DFT results

rhombohedral Zn4TeSe3 (R3m, No. 160) | r2SCAN+rVV10 | thermal pressure coefficient along the a axis at room temperature 1.4 MPa/K | b-axis thermal pressure coefficient at room temperature 1.4 MPa/K | temperature derivative of thermal pressure in the c direction at room temperature 1.4 MPa/K
trigonal MgHgS2 (P3m1, No. 156) | r2SCAN | thermal pressure coefficient along the a axis at room temperature 0.80 MPa/K | b-axis thermal pressure coefficient at room temperature 0.80 MPa/K | temperature derivative of thermal pressure in the c direction at room temperature 0.70 MPa/K